First-principles data

compound & space group & method & remark & result \\
\hline
M'-TaTbO4 & - & GGA-PBE & 4f moments left out & magnetic moment 0.00 Bohr magnetons per atom \\
VMn6O8 & P-42m & r2SCAN+U & - & V/N 13.8 Å^3/atom \\
URb4O5 & I4 & r²SCAN & - & density ρ 5.24 g/cm^3; energy above the lowest-energy combination of other phases 37 meV/atom; cohesive energy E_c 4.64 eV/atom \\
GdCo2Be2 & I4/mmm & r²SCAN & - & magnetic moment 1.06 Bohr magnetons per atom \\